Computed values

Sb2 Se1 Sn4 (R-3m)
functional: vdW-DF-cx
cell volume (hexagonal axes, 21 atoms): 595.6 Å³

Cd4 S4 Se1 Zn1 (P1)
functional: r²SCAN
cell volume: 247.8 Å³
number of formula units Z: 1

Ag2 Al2 La1 (I4/mmm)
functional: LDA
cell volume: 203.4 Å³
number of atoms in the cell: 10

Ca1 La1 Mg10 (Pmmm)
functional: r²SCAN
cell volume: 317.5 Å³
number of atoms in the cell: 12

C2 Nb1 Pb1 (P-3m1)
functional: PBEsol
cell volume (8 atoms): 131.5 Å³

Cu4Co3RhO8 (R-3m)
functional: r²SCAN+U
cell volume (hexagonal axes): 494.9 Å³
number of atoms in the cell: 48
volume per atom: 10.31 Å³

Bi1 O3 Tm1 (R3c)
functional: HSE06
cell volume (hexagonal axes, 30 atoms): 471.9 Å³

B1 Ga1 Ni1 O4 (Cmcm)
functional: r²SCAN+U
cell volume: 250.0 Å³
number of atoms in the cell: 28

Hf1 Mg1 P2 (R-3m)
functional: r²SCAN+SOC
cell volume (hexagonal axes): 224.6 Å³
number of atoms in the cell: 12
volume per atom: 18.72 Å³

Ag2 Ge1 Mg2 Si3 Sr2 (C2)
functional: HSE03
cell volume: 429.4 Å³
number of formula units Z: 2

As7 Ga6 In1 (R3)
functional: PBEsol
cell volume (hexagonal axes, 42 atoms): 981.4 Å³
volume per atom: 23.37 Å³

Rh1 Ti2 (I4/mmm)
functional: AM05
cell volume: 88.90 Å³
number of formula units Z: 2

K1 Li1 S2 Sn1 (C2/m)
functional: r²SCAN
cell volume: 535.5 Å³
number of formula units Z: 4

zinc blende beryllium selenide
functional: PBE
cell volume (Z = 4): 138.4 Å³

Sc2FePt (P4/mmm)
functional: r²SCAN
cell volume (4 atoms): 68.60 Å³

Ti4Ge2Ni3Si3 (C2)
functional: MACE-MPA-0 (machine-learned potential)
cell volume: 340.4 Å³
number of atoms in the cell: 24

Cl9 Fe2 Tl3 (P-3m1)
functional: r²SCAN+U+rVV10
cell volume (14 atoms): 344.1 Å³
volume per atom: 24.58 Å³

Fe2 Y3 Zn1 (P4/mmm)
functional: PBEsol
cell volume (Z = 1): 118.2 Å³

MgNi3F8 (R-3m)
functional: r²SCAN+U+rVV10
cell volume (hexagonal axes, 36 atoms): 402.5 Å³
volume per atom: 11.18 Å³

Fe1 Ti3 (Immm)
functional: HSEsol
cell volume (Z = 2): 115.0 Å³

NaAgGa2Al8S16 (I-4m2)
functional: HSE06
cell volume (Z = 2): 1259 Å³

H2 O4 Rb1 Ta1 (Pmn2<sub>1</sub>)
functional: r²SCAN
cell volume: 586.6 Å³
number of atoms in the cell: 48

ε-Au<sub>3</sub>In
functional: PBEsol
cell volume: 143.2 Å³
number of formula units Z: 2
volume per atom: 17.91 Å³

Y2ZnMnO6 (P21/c)
functional: r²SCAN+U
cell volume (Z = 2): 220.0 Å³
volume per atom: 11.00 Å³